In5N2P3 (Cm) by r²SCAN → unit cell volume (Z = 2) 422.5 Å³
monoclinic Ti2TaVC2 (Cm, monoclinic) by AM05 → cell volume V 150.4 Å³, number of atoms in the cell 12, volume per atom 12.53 Å³
monoclinic RbCrCl3 (C2/c, monoclinic) by r2SCAN+rVV10 → volume of the unit cell 513.4 Å³, number of atoms in the cell 20
SrCuGe2 (R-3m) by BEEF-vdW → unit cell volume (hexagonal axes, 12 atoms) 265.5 Å³
hexagonal Zn3In (P63/mmc, hexagonal) by r²SCAN → unit cell volume 141.8 Å³, number of formula units Z 2
cubic NbPt3 (Pm-3m, cubic) by optPBE-vdW → unit cell volume (Z = 1) 64.69 Å³
rhombohedral MgCd2ZnTe4 (R3m, rhombohedral) by MACE-MPA-0 (machine-learned potential) → volume of the unit cell (hexagonal axes, 24 atoms) 826.5 Å³
tetragonal La2Ni2In (P4/mbm, tetragonal) by MACE-MPA-0 (machine-learned potential) → volume of the conventional unit cell 228.0 Å³, number of atoms in the cell 10, volume per atom 22.80 Å³
Zn5HgS6 (P1) by GGA-PBEsol → conventional cell volume 218.1 Å³, number of atoms in the cell 12, volume per atom 18.18 Å³
Sc31RhAg32 (Im-3m) by r²SCAN → volume of the unit cell (Z = 2) 2525 Å³
Nb2Al3 (Fdd2) by r²SCAN → unit cell volume (Z = 8) 650.3 Å³
cubic Li12SbAs3 (Pm-3m, cubic) by r²SCAN → unit cell volume (16 atoms) 239.3 Å³
trigonal SrSbTeO6 (P-31c, trigonal) by r²SCAN → unit cell volume 271.3 Å³, number of formula units Z 2
trigonal Cs3FCl2 (P-3m1, trigonal) by GGA-PBEsol → unit cell volume 212.6 Å³, number of atoms in the cell 6
MgGaP (P4/nmm) by PBEsol+D3(BJ) → conventional cell volume 110.3 Å³, number of atoms in the cell 6
tetragonal PdTeI (P42/mmc, tetragonal) by SevenNet-0 (machine-learned potential) → unit-cell volume (Z = 4) 385.3 Å³
Mn2SnGe (P-6m2) by r²SCAN → cell volume 73.76 Å³, number of formula units Z 1, volume per atom 18.44 Å³
tetragonal Cs2POF5 (I4mm, tetragonal) by LDA → unit cell volume (Z = 2) 323.4 Å³
tetragonal cadmium diphosphide (I4122, tetragonal) by PET-OMAD-S (machine-learned potential) → unit cell volume 261.3 Å³, number of atoms in the cell 12
cubic trilithium phosphate (P-43m, cubic) by GGA-PBEsol → volume of the unit cell 123.1 Å³, number of formula units Z 1, volume per atom 15.38 Å³
cubic AuBC4N4 (P-43m, cubic) by WC → unit cell volume (Z = 1) 180.6 Å³
cubic Lu2B (Fm-3m, cubic) by PBEsol+U → volume of the unit cell 234.3 Å³, number of formula units Z 4, volume per atom 19.53 Å³
rhombohedral Cu3VS3Se (R3m, rhombohedral) by HSE06 → cell volume V (hexagonal axes, Z = 3) 500.7 Å³
monoclinic FeRu2Co2Pt4 (Cm, monoclinic) by GGA-PBEsol → conventional cell volume 238.8 Å³, number of atoms in the cell 18